{"formula": "RuNi2Al6", "sg": "P-3m1", "xc": "DFT-PBE", "volume of the conventional unit cell [Å³]": 143.0, "number of formula units Z": 1}
{"formula": "α-MnTe", "xc": "DFT-PBE", "remark": "not the ground state", "volume of the unit cell (4 atoms) [Å³]": 91.07}
{"formula": "Ga3As2Sb", "sg": "I-4m2", "xc": "DFT-PBEsol", "unit cell volume [Å³]": 294.9, "number of atoms in the cell": 12}
{"formula": "RbK2I3", "sg": "Immm", "xc": "vdW-DF3-opt1", "volume of the conventional unit cell [Å³]": 522.6, "number of formula units Z": 2, "volume per atom [Å³]": 43.55}
{"formula": "MgHg3ZnTe5", "sg": "Imm2", "xc": "PET-OMat-S (machine-learned potential)", "unit cell volume [Å³]": 696.9, "number of formula units Z": 2}
{"formula": "Na2Mg(SO4)2·4H2O", "sg": "P21/c", "xc": "DFT (r2SCAN)", "volume of the unit cell (50 atoms) [Å³]": 490.0}
{"formula": "Sc2H2FBr3", "sg": "P3m1", "xc": "PET-MAD-S 1.6+D3(BJ) (machine-learned potential)", "unit cell volume (Z = 1) [Å³]": 133.8, "volume per atom [Å³]": 16.72}
{"formula": "Ag7Au2", "sg": "C2/m", "xc": "r2SCAN+SOC", "cell volume (18 atoms) [Å³]": 310.7, "volume per atom [Å³]": 17.26}
{"formula": "Ti6GaC", "sg": "R-3", "xc": "DFT (r2SCAN)", "volume of the conventional unit cell (hexagonal axes, 24 atoms) [Å³]": 372.7}
{"formula": "CeCr2Si2C", "sg": "P4/mmm", "xc": "DFT-PBE", "volume of the conventional unit cell (Z = 1) [Å³]": 83.52, "volume per atom [Å³]": 13.92}
{"formula": "SrPb2V2O8", "sg": "R-3m", "xc": "hybrid DFT (HSE06)", "volume of the conventional unit cell (hexagonal axes) [Å³]": 565.1, "number of formula units Z": 3, "volume per atom [Å³]": 14.49}
{"formula": "Rh2Cu3Zn3", "sg": "Pmmm", "xc": "DFT (r2SCAN)", "volume of the conventional unit cell (8 atoms) [Å³]": 101.6}
{"formula": "Sc2ZrO5", "sg": "Pnma", "xc": "hybrid DFT (HSE06)", "unit cell volume (Z = 4) [Å³]": 389.4}
{"formula": "Sr8ZnMn3Ge8O4S24", "sg": "I-4", "xc": "DFT (r2SCAN)", "unit cell volume (Z = 2) [Å³]": 2251}
{"formula": "Nb2AsP", "sg": "Imm2", "xc": "SevenNet-l3i5 (machine-learned potential)", "unit cell volume (8 atoms) [Å³]": 136.9}
{"formula": "BaY2O4", "sg": "Cmcm", "xc": "HSE12s", "unit cell volume (Z = 4) [Å³]": 436.0, "volume per atom [Å³]": 15.57}
{"formula": "RuIr3Co2", "sg": "P-1", "xc": "DFT-PBEsol", "remark": "not the ground state", "cell volume (6 atoms) [Å³]": 76.97, "volume per atom [Å³]": 12.83}
{"formula": "Ga3Al2P2Sb3", "sg": "Imm2", "xc": "PET-MAD-S 1.6 (machine-learned potential)", "unit cell volume [Å³]": 505.8, "number of formula units Z": 2, "volume per atom [Å³]": 25.29}
{"formula": "PtCuAl", "sg": "Ama2", "xc": "PET-MAD-S 1.6 (machine-learned potential)", "unit cell volume [Å³]": 163.1, "number of atoms in the cell": 12}
{"formula": "scheelite-type SrMoO4", "sg": "I41/a", "xc": "MACE-MPA-0 (machine-learned potential)", "unit cell volume (24 atoms) [Å³]": 370.5}
{"formula": "Ce7Y2Pt2Pa2O24", "sg": "Immm", "xc": "DFT (r2SCAN)", "volume of the conventional unit cell [Å³]": 980.5, "number of formula units Z": 2, "volume per atom [Å³]": 13.25}
{"formula": "Tl5Br4I", "sg": "I4/mmm", "xc": "PET-MAD-S 1.6 (machine-learned potential)", "cell volume [Å³]": 770.7, "number of formula units Z": 2}
{"formula": "Zn9In14Te6Se24", "sg": "C2", "xc": "r2SCAN+rVV10", "unit cell volume (Z = 2) [Å³]": 3010}
{"formula": "MoInSn", "sg": "Fddd", "xc": "DFT (r2SCAN)", "cell volume (48 atoms) [Å³]": 1020}
{"formula": "TaPt3", "sg": "Pmmn", "xc": "EAM (force field)", "unit-cell volume [Å³]": 128.6, "number of formula units Z": 2}
{"formula": "C22H23ClN2O3", "sg": "P1", "xc": "r2SCAN+rVV10", "unit cell volume [Å³]": 446.8, "number of formula units Z": 1, "volume per atom [Å³]": 8.760}
{"formula": "BaMgSeTe", "sg": "R3m", "xc": "PET-OMat-S (machine-learned potential)", "cell volume (hexagonal axes) [Å³]": 379.9, "number of atoms in the cell": 12}
{"formula": "Mn2Rh3AgIn2", "sg": "Pmmn", "xc": "DFT (r2SCAN)", "volume of the unit cell (32 atoms) [Å³]": 508.5, "volume per atom [Å³]": 15.89}
{"formula": "Ni8GeSi7", "sg": "R3", "xc": "DFT-PBE", "conventional cell volume (hexagonal axes, 48 atoms) [Å³]": 564.4, "volume per atom [Å³]": 11.76}
{"formula": "InAl2GaP3As", "sg": "Pm", "xc": "MS2", "unit cell volume [Å³]": 178.4, "number of formula units Z": 1}
{"formula": "CdPbTeO6", "sg": "P312", "xc": "PET-OMat-S (machine-learned potential)", "unit cell volume [Å³]": 123.2, "number of formula units Z": 1}
{"formula": "InGa2AlP4", "sg": "Amm2", "xc": "r2SCAN+D3(BJ)-ATM", "cell volume [Å³]": 342.8, "number of formula units Z": 2, "volume per atom [Å³]": 21.42}